MoTiN2 [R3m] by LDA → volume of the unit cell (hexagonal axes, Z = 3) 138.7 Å³, volume per atom 11.56 Å³
Ti3WC [Pm-3m] by r2SCAN → cell volume V 72.20 Å³, number of atoms in the cell 5, volume per atom 14.44 Å³
antifluorite Na2Se [Fm-3m] by r2SCAN → cell volume (Z = 4) 310.3 Å³
VWO4 [I-4m2] by rev-vdW-DF2 → unit-cell volume (12 atoms) 124.8 Å³
SrSn2Sb2 [R-3m] by r2SCAN → cell volume (hexagonal axes, 15 atoms) 577.0 Å³
In2Ga2SbAs3 [Cm] by HSEsol+SOC → unit cell volume (16 atoms) 420.0 Å³
Zn2Mn3O5 [Cm] by r2SCAN+U → conventional cell volume 505.6 Å³, number of formula units Z 4
KSrPSe3S [Pnma] by r2SCAN+rVV10 → unit cell volume (Z = 4) 801.6 Å³